Computed values

At the r2SCAN+rVV10 level, monoclinic HfRb$_3$Sc$_2$Te$_6$ [C2/m, #12] shows a states at the Fermi level of 0.45 per eV per atom. At the r2SCAN level, monoclinic AuC$_2$La$_2$ [C2/c, #15] shows a states at the Fermi level of 0.55 per eV per atom.